Calculated properties

* tephroite (Mn<sub>2</sub>SiO<sub>4</sub>): r2SCAN+U unit cell volume 325.6 Å³, number of atoms in the cell 28, volume per atom 11.63 Å³
* W<sub>2</sub>GeP (space group P4mm, tetragonal): r2SCAN+rVV10 volume of the unit cell 57.62 Å³, number of formula units Z 1
* low-temperature GeS<sub>2</sub> (space group Fdd2, orthorhombic): r2SCAN+rVV10 conventional cell volume 1824 Å³, number of atoms in the cell 72
* Mn<sub>6</sub>Pt<sub>9</sub>Zn<sub>2</sub>Ga<sub>2</sub> (space group P4mm, tetragonal): DFT (r2SCAN) volume of the unit cell 285.8 Å³, number of atoms in the cell 19